Calculated properties

| formula | space group | theory | calculated direct gap E_g^dir [eV] |
|---|---|---|---|
| Rb3HfBiS2 | Imm2 | HSE | 2.45 |